According to HSE06, the germanium–zirconium complex ($\mathrm{Ge_{La}}$–$\mathrm{Zr_{La}}$) in hexagonal La$_2$O$_3$ (remark: Ge_La–Zr_La(0) has rearranged away from the named sites; the host may rearrange around Ge_La–Zr_La(0)) has a net spin moment (charge 0) of 0 μB.